Computed values

We ran PBEsol+SOC on FeNi2Ga in P4/mmm and found that its total spin moment is 3.04 μB/formula unit.